Simulation summary

FeLi3Ni5O9 in Imm2 / r2SCAN+U / unit-cell volume 313.6 Å³ / number of formula units Z 2
Cl3CsPd in P63/mmc / DFT-PBE / volume of the conventional unit cell (Z = 2) 286.7 Å³
HgN2Sn in I-42d / optB88-vdW / volume of the unit cell (Z = 4) 270.9 Å³
Al6AsP4Sb in P3m1 / DFT-HSE06 / volume of the unit cell (Z = 1) 266.8 Å³
Zn2Ga3AlO8 in R-3m / PET-OMat-S+D3(BJ) (machine-learned potential) / unit cell volume (hexagonal axes, 42 atoms) 434.9 Å³
CdCs2F6Ni in Fm-3m / B1WC (remark: not the ground state) / cell volume V (Z = 4) 629.0 Å³
BiGa3PSb in Imm2 / PET-OMat-S (machine-learned potential) / unit cell volume 334.0 Å³ / number of formula units Z 2
Ca2SSe in R3m / DFT-PBEsol / conventional cell volume (hexagonal axes) 288.5 Å³ / number of formula units Z 3 / volume per atom 24.04 Å³
NiGe2 in I4/mcm / DFT-HSE06 / volume of the unit cell (12 atoms) 170.8 Å³
Cl2CuN2Rh2 in R3m / PET-OMAD-S (machine-learned potential) / unit cell volume (hexagonal axes) 576.9 Å³ / number of atoms in the cell 42
CdGe2S2Te in P-3m1 / DFT-PBEsol / unit cell volume (Z = 1) 128.9 Å³
As2InO7Tl in P-1 / DFT-r2SCAN / cell volume (44 atoms) 688.2 Å³ / volume per atom 15.64 Å³
hafnium(IV) oxide in P-3m1 / PET-OMat-S+D3(BJ) (machine-learned potential) / conventional cell volume 41.18 Å³ / number of formula units Z 1
CuZn6Be8InS16 in R3m / DFT-r2SCAN / cell volume V (hexagonal axes) 1652 Å³ / number of atoms in the cell 96
AlInPSb in Cc / PET-OMat-S (machine-learned potential) / volume of the conventional unit cell 444.0 Å³ / number of formula units Z 4
Br4Cu2LiRb in I222 / MS-PBEl / volume of the unit cell 537.0 Å³ / number of atoms in the cell 16
CdZn3Se2Te2 in R3m / SevenNet-0 (machine-learned potential) / unit-cell volume (hexagonal axes) 546.8 Å³ / number of atoms in the cell 24 / volume per atom 22.78 Å³
gold / DFT-r2SCAN / unit cell volume 70.16 Å³ / number of atoms in the cell 4 / volume per atom 17.54 Å³
yttrium monoaluminate in R-3c / DFT-PBE / unit cell volume (hexagonal axes, 30 atoms) 311.7 Å³
Br6CaCs2Mn in P-3m1 / PET-OMat-S (machine-learned potential) / unit cell volume (10 atoms) 377.4 Å³
elemental chlorine in I4/m / rev-vdW-DF2 / unit cell volume (16 atoms) 476.2 Å³
In3PTe4Zn in P1 / BEEF-vdW / unit cell volume 302.8 Å³ / number of atoms in the cell 9
LiPSn in R-3m / DFT-PBEsol / volume of the unit cell (hexagonal axes, Z = 6) 363.3 Å³ / volume per atom 20.18 Å³
Co13Rh3 in Cmm2 / DFT-PBEsol / unit cell volume 353.5 Å³ / number of formula units Z 2
ordered BaS0.2Se0.8 in Immm / MACE-MPA-0 (machine-learned potential) / unit-cell volume 728.4 Å³ / number of atoms in the cell 20
Zr2Ni3Ge4 in Cmce / DFT-r2SCAN / unit cell volume 528.8 Å³ / number of formula units Z 4
Mg3HfPd4 in P4/mmm / PET-OMat-S (machine-learned potential) / cell volume V 135.4 Å³ / number of atoms in the cell 8
As2Co2FeMn in Pmc21 / SevenNet-l3i5 (machine-learned potential) / cell volume (12 atoms) 152.7 Å³
Au5Pd in R32 / MACE-MPA-0 (machine-learned potential) / volume of the unit cell (hexagonal axes) 316.9 Å³ / number of formula units Z 3
samarium monoaluminate in Pnma / r2SCAN+rVV10 / unit-cell volume (20 atoms) 207.2 Å³
Hf2MnNi3 in R-3m / DFT-PBEsol / unit cell volume (hexagonal axes, Z = 3) 243.7 Å³
CdCuMgSi2Ti2Zn2 in Amm2 / DFT-PBEsol / volume of the conventional unit cell (Z = 2) 276.4 Å³ / volume per atom 15.36 Å³